Computed values

Crystal	Space group	Theory	Result
TaVSe8	P422	PET-OMat-S (machine-learned potential)	unit cell volume 221.0 Å³; number of formula units Z 1
Rb2AgAuS2	P-6m2, no. 187	PBEsol	volume of the conventional unit cell 156.6 Å³; number of atoms in the cell 6
WIr3O8	R-3, no. 148	SOGGA	volume of the unit cell (hexagonal axes) 350.7 Å³; number of formula units Z 3
PdCrO4	Pmn21, no. 31	r2SCAN	unit cell volume 151.1 Å³; number of formula units Z 2
RbNiCl3	P63/mmc	MACE-MPA-0+D3(BJ) (machine-learned potential)	volume of the conventional unit cell 249.2 Å³; number of atoms in the cell 10
LuNi	Pnma, no. 62	PBE	unit cell volume 151.1 Å³; number of formula units Z 4
Cs3AgCd2Br8	P-3m1, no. 164	r²SCAN+rVV10	volume of the conventional unit cell 519.7 Å³; number of formula units Z 1
Nb2CS2	R-3m, no. 166	rev-vdW-DF2	unit cell volume (hexagonal axes) 236.5 Å³; number of atoms in the cell 15; volume per atom 15.77 Å³
Nb4Si2CN	P-3m1	PBE	unit-cell volume 111.6 Å³; number of formula units Z 1; volume per atom 13.95 Å³
LiNiTaO4	Imma	r²SCAN+U	cell volume V (28 atoms) 311.4 Å³
monoclinic HfO2	P21/c	PET-MAD-S 1.6+D3(BJ) (machine-learned potential)	conventional cell volume 137.9 Å³; number of formula units Z 4; volume per atom 11.49 Å³
MoSb2S	C2/m	r2SCAN	unit cell volume (64 atoms) 1561 Å³; volume per atom 24.39 Å³
Pt4CoNi	P4/nmm	EAM (force field)	cell volume V (12 atoms) 162.3 Å³; volume per atom 13.52 Å³
HfPtSe4	P2/m	PBE+D3(BJ)	conventional cell volume 134.4 Å³; number of atoms in the cell 6
Sc3PdGaSn	I4/mmm, no. 139	HSE06	unit-cell volume 480.6 Å³; number of formula units Z 4
Si2GeSn	Pmm2	WC	cell volume V 95.77 Å³; number of atoms in the cell 4; volume per atom 23.94 Å³